Computed values

Compound & Symmetry & Theory & Density [g/cm³] & Energy above competing phases [meV/atom] \\
\hline
SmScSe3 & Cmcm & HSE06 & 5.96 & 4 \\